Calculated properties

Compound  Space group  Case  Functional  Remark  Result
monoclinic Ba5Si4  #12  -  r2SCAN meta-GGA  -  mean Bader atomic volume of barium 31.3 Å³; mean Bader atomic volume of silicon 36.5 Å³
Mn3Ge2  R-3m  -  r2SCAN meta-GGA  -  V_zz at the Mn nucleus -5.29 ×10²¹ V/m²; asymmetry parameter η of the Mn EFG tensor 0.48; Mn quadrupolar coupling magnitude 42.2 MHz; highest Mn NQR frequency 12.1 MHz
cubic SnMnF6  #225  -  AM05  not the ground state  minimum optical phonon frequency ω_min at the Γ point (imaginary modes negative) -60.84 1/cm
monoclinic NbPO5  #15  (3 1 1) surface  r2SCAN meta-GGA  -  surface energy 0.35 J m⁻²
Co2FeSi  P42/mmc  -  DFT (PBEsol)  -  atomic volume 10.6 Å³/atom
orthorhombic MgBaF4  #36  O_F center, crystallographic site 4a located at 0, 0.48, 0.35  r2SCAN with HSE06 band edges  -  (1+/2+) level relative to the valence band maximum 0.78 eV; (1+/2+) level's depth below the conduction band minimum 8.53 eV; (0/1+) level relative to the valence band maximum 1.91 eV; (0/1+) level's depth below the conduction band minimum 7.41 eV; (1-/0) level relative to the valence band maximum 4.32 eV; (1-/0) level's depth below the conduction band minimum 5.00 eV
trigonal InRbGeBr6  #149  -  DFT (PBEsol)  -  minimum optical phonon frequency ω_min at the Γ point (imaginary modes negative) 15.96 1/cm; mean high-frequency relative permittivity 3.641; long-wavelength index of refraction (isotropic average) 1.908
CaLu0.25Al1.75O4  Pnma  random alloy  HSE06 hybrid DFT  -  calculated band gap 6.37 eV